Simulation summary

Within r²SCAN+rVV10, La8SiAs5 in I-4 is found to have a La 5d PDOS at EF (states/eV/La atom) of 1.44, a La 4f PDOS at EF (states/eV/La atom) of 0.15, a Si 3p PDOS at EF (states/eV/Si atom) of 0.25, an As 4s PDOS at EF (states/eV/As atom) of 0.009 and an As 4p PDOS at EF (states/eV/As atom) of 0.15.